formula & symmetry & case & theory & remark & result & experiment \\
\hline
Ba$_{2}$SrTeO$_{6}$ & #148 & antimony atom occupying a tellurium lattice site & r2SCAN with HSE06 band edges & - & (0/1-) level relative to the valence band maximum 1.24 eV; (0/1-) level's depth below the conduction band minimum 4.04 eV & - \\
LiAg2AsSe4 & I-4 & - & r2SCAN+rVV10 & - & energy above hull (E$_{hull}$) 53 meV/atom; energy of cohesion 3.05 eV atom⁻¹; ρ 5.17 g/cm3 & - \\
Ba2Ag5Al5 & Pmmm & - & DFT-r2SCAN & - & average volume per atom 22 Å³ per atom & - \\
W$_{2}$GaC & #194 & at a pressure of 4.5 GPa & DFT-r2SCAN & - & relative change in volume ΔV/V$_{0}$ -1.982 % & - \\
SrGdAgSe$_{2}$S & #63 & - & r2SCAN+rVV10 shifted to the HSE06 gap & - & calculated optical absorption onset relative to E$_{g}$ 0.44 eV; direct absorption onset at α = 10 μm⁻¹ 3.20 eV; direct contribution to the absorption coefficient at 589 nm 0.00 per μm; theoretical maximum power conversion efficiency of a 0.5 μm thick solar cell from direct absorption 7.0 % & - \\
CdInAlO$_{4}$ & #74 & - & DFT-PBEsol & - & lowest zone-centre optic mode frequency (negative when imaginary) 105.2 cm^-1; average high-frequency dielectric constant 4.472; directionally averaged lattice thermal conductivity κ$_{L}$ at 300 K 12.51 W/(m·K); average lattice thermal conductivity of the isotopically pure crystal at 300 K 12.66 W/(m·K); mean long-wavelength refractive index 2.115 & - \\
KFeO2 & I-42d & Co substituting for Fe, 1 in 8 & evGW@r2SCAN & - & calculated max. energy gap near E$_{F}$ 3.557 eV; calculated energy separation between the highest filled and lowest empty states 3.557 eV & - \\
K3Fe2Cl9 & P-3m1 & - & r2SCAN+U+rVV10 & - & number of electrons in occupied 3p states per K atom 6.0; occupied K 3p band centre relative to the VBM -11.59 eV; number of electrons in occupied 3d states per Fe atom 5.8; occupied Fe 3d band centre relative to the VBM -5.70 eV; number of electrons in occupied 3p states per Cl atom 5.6; occupied Cl 3p band centre relative to the VBM -1.58 eV & - \\
Ti$_{3}$IrPd$_{2}$ & #123 & - & DFT-r2SCAN & - & number of electrons in occupied 3d states per Ti atom 2.8; occupied Ti 3d band center relative to the Fermi level -2.08 eV; number of electrons in occupied 5d states per Ir atom 7.9; occupied Ir 5d band center relative to the Fermi level -3.58 eV; number of electrons in occupied 4d states per Pd atom 9.2; occupied Pd 4d band center relative to the Fermi level -3.82 eV & - \\
LiPdGeO$_{4}$ & #74 & - & DFT-r2SCAN & - & n-type DOS effective mass 1.6 m_0; effective density of states in the conduction band at 300 K 4.9e+19 cm⁻³; separation between the lowest conduction band and the next one of the same spin 0.00 eV; m$_{h}$* 5.1 m_0; hole density-of-states effective mass 4.7 m_0; effective density of states at the valence band edge at 300 K 2.6e+20 cm⁻³ & - \\
RhSF & #156 & - & r2SCAN and r2SCAN+rVV10 & - & max. EO coefficient r$_{ij}$ 5.66 pm/V; maximum n³r 169 pm/V; maximum n³r/ε with ε along the applied field 18.6 pm/V & - \\
CoSb2-type IrN$_{2}$ & - & (010) biaxial strain, ε = -1.2% & CHGNet 0.3.0 (machine-learned potential) & doubtful & lowest zone-centre optic mode frequency (negative when imaginary) 74.78 cm^-1 & - \\
orthorhombic CaCl$_{2}$ & #58 & - & r2SCAN-L & - & heat of formation -2.6 eV atom⁻¹ & formation enthalpy = -796 kJ/mol, or -2.75 eV/atom (deformed rutile, 298 K) \\
Sr$_{2}$PO$_{3}$N & #62 & lanthanum atom occupying a strontium lattice site, 4c site (0.01, 0.25, 0.2) & r2SCAN with HSE06 band edges & further charges may be stable & number of singly occupied orbitals in the +1 charge state 0.00; number of singly occupied orbitals in the 0 charge state 1 & - \\
Sr2Zn2Sb2O & P63/mmc & - & DFT-r2SCAN & - & n-type DOS effective mass 0.93 m_0; effective density of states in the conduction band at 300 K 2.3e+19 cm⁻³; gap to the next-higher conduction band 0.08 eV; m$_{h}$* 0.32 m_0; hole density-of-states effective mass 0.62 m_0; effective density of states at the valence band edge at 300 K 1.2e+19 cm⁻³ & - \\
Ba$_{16}$Ni$_{15}$MnO$_{32}$ & #10 & - & r2SCAN+U & the magnetic order is undecided & maximum local moment m$_{max}$ 2.58 μB; saturation magnetic polarisation J$_{s}$ 0.03 T; lowest energy among non-FM spin configurations, referenced to FM 0.0 meV per magnetic atom & - \\
Au$_{5}$Al & #123 & - & DFT-r2SCAN & - & ρ 16.43 g/cm3; average nearest-neighbor distance 2.794 angstrom; lattice parameter along the a axis 3.379 angstrom; cell parameter along the c axis 8.954 angstrom; average of the 12 shortest interatomic distances from the Au site 2.950 angstrom & - \\
LaRhPdP$_{2}$(100) & #129 & 4.2 Å thick film & DFT (LDA) & doubtful: it includes the strain energy of another functional's geometry & surface energy 1.5 J/m2 & - \\
HfNb$_{3}$C$_{4}$ & #65 & - & DFT-r2SCAN & - & width of the photon-energy interval showing hyperbolic behaviour 0.00 eV; chroma in the L*a*b* color space 7; L* value 67; red–green coordinate a* 6; yellowness (b*) 4; smallest eigenvalue of the plasma frequency tensor 5.90 eV & - \\
Sc$_{3}$Rh$_{2}$Ir & #164 & - & DFT-r2SCAN & - & heat of formation -1.1 eV atom⁻¹ & - \\
Sr$_{10}$Cu$_{5}$W$_{4}$MoO$_{30}$ & #87 & - & r2SCAN shifted to the HSE06 gap & - & zero-frequency electronic refractive index 2.14; clamped-ion dielectric permittivity ε(∞) 4.58; refractive index n (λ = 589 nm) 2.21; zero-frequency electronic birefringence Δn(0) 0.174; birefringence at a wavelength of 589 nm 0.223; Abbe number V$_{d}$ 20 & - \\
TaN on a Si(110) substrate & - & - & r2SCAN with HSE06 band edges & this method failed a lab check: a barrier's change between two nitrides or other such compounds on Si or Ge & Schottky barrier Φ$_{n}$ 0.315 eV; Schottky barrier Φ$_{p}$ 0.803 eV & - \\
Sr5(BO3)3Cl & C2221 & - & DFT-r2SCAN & - & heat of formation -3.1 eV atom⁻¹ & - \\
Hf$_{2}$Zr$_{3}$Zn & #123 & - & DFT-r2SCAN & metallic, and in good metals electrons carry most of the heat & κ$_{e}$ (Wiedemann–Franz, 300 K) 11 W/(m·K); ratio of bulk modulus to shear modulus 2.38; compressional wave velocity 4.16 km s⁻¹; sound velocity v$_{T}$ (shear mode) 2.16 km s⁻¹; mean sound velocity v$_{m}$ 2.42 km s⁻¹; Debye temperature 259 K; κ$_{ph}$,min 0.61 W/(m·K) & - \\
In$_{3}$Ga$_{2}$B$_{2}$As$_{7}$ & #160 & - & DFT-PBEsol & - & heat of formation 0.1 eV atom⁻¹ & - \\
β-Al0.5Ga1.5O3/β-AlIn0.25Ga0.75O3 on β-Al0.5Ga1.5O3(−201) & - & - & a dielectric-dependent hybrid with spin–orbit coupling & this method failed a lab check: barrier for holes & VBO (first layer relative to the second layer) -0.029 eV & - \\
AuSb2S2 & P21/m & - & r2SCAN+rVV10 & - & G-modulus 8.9 GPa; Young's modulus of elasticity 23.4 GPa; Poisson's coefficient ν 0.31; ρ 6.43 g/cm3 & - \\
Li2Mg8InGaO12 & C2/m & interstitial H & the study of a defect in DD-RSH-CAM (in r2SCAN+rVV10's lattice) & - & DD-RSH-CAM donor level of H$_{i}$ below the conduction band minimum 0.43 eV; E$_{A}$ − E$_{VBM}$ of the defect (DD-RSH-CAM) 6.04 eV; DD-RSH-CAM depth of the defect's deepest level from the nearer band edge 0.43 eV; formation energy of interstitial H⁺ with the Fermi level at the valence band maximum (DD-RSH-CAM, H$_{2}$ gas reference) -3.09 eV & - \\
BaPt(BO$_{3}$)$_{2}$ & #148 & at 600 kelvin & DFT-r2SCAN & - & lattice thermal conductivity κ$_{L}$ of an individual 100 nm crystallite along the a axis 3.3 W/(m·K); b-axis lattice thermal conductivity of a single 100 nm grain 3.3 W/(m·K); lattice contribution to the thermal conductivity along c within one grain of size 100 nm 1.6 W/(m·K) & - \\
ZrSeS$_{2}$ & #11 & - & diffusion Monte Carlo on cohesion (with LDA's fixed nodes, against r2SCAN+rVV10) & - & cohesive energy correction ΔE$_{coh}$ from diffusion quantum Monte Carlo -0.07 eV atom⁻¹ & - \\
CdScSbTe & #160 & - & PET-OMat-S (machine-learned potential) & without LO-TO splitting & highest phonon wavenumber at q = 0 (without LO–TO splitting) 218 cm^-1 & - \\
YFe$_{2}$AsN & #63 & - & DFT-r2SCAN & - & maximum spin moment within an atomic sphere 2.39 μB; ΔE (lowest non-altermagnetic order minus lowest altermagnetic order) -10 meV per magnetic atom & - \\